Computed values

ferrous orthosilicate (Imm2) by r2SCAN → magnetic moment 8.00 μB/formula unit
SbTeTh (P4/nmm) by r2SCAN+rVV10 → magnetic moment 0.00 μB/formula unit